{"formula": "ZnGa2GeN4", "sg": "I-42m", "xc": "DFT-HSE06", "conventional cell volume (Z = 2) [Å³]": 181.6}
{"formula": "K4Mg2SnGe", "sg": "Amm2", "xc": "DFT-r2SCAN", "conventional cell volume [Å³]": 593.1, "number of formula units Z": 2}
{"formula": "YCo2Ge2", "sg": "I4/mmm", "xc": "DFT-PBEsol", "conventional cell volume [Å³]": 152.5, "number of formula units Z": 2}
{"formula": "YInSb2S8", "sg": "C2/m", "xc": "rVV10", "conventional cell volume [Å³]": 576.6, "number of formula units Z": 2}
{"formula": "Co2NiAg", "sg": "I4/mmm", "xc": "PET-OMat-S (machine-learned potential)", "conventional cell volume [Å³]": 100.5, "number of formula units Z": 2}
{"formula": "ZrSbSe", "sg": "Immm", "xc": "MACE-MPA-0 (machine-learned potential)", "conventional cell volume (Z = 4) [Å³]": 280.5, "volume per atom [Å³]": 23.37}
{"formula": "TiNbO4", "sg": "Cmmm", "xc": "MACE-MPA-0 (machine-learned potential)", "conventional cell volume (12 atoms) [Å³]": 138.3}
{"formula": "Hf2ZrS3Te3", "sg": "P3m1", "xc": "rVV10", "conventional cell volume (Z = 1) [Å³]": 241.4}